Task: estimate the r2SCAN+D3(BJ) result for NbMoSe4 (space group P-3m1).
Answer: unit-cell volume (Z = 2) 255.2 Å³

Q: What does MACE-MPA-0 (machine-learned potential) give for orthorhombic hafnium antimonide (HfSb2) (space group #58)?
A: The unit-cell volume (24 atoms) is 575.5 Å³.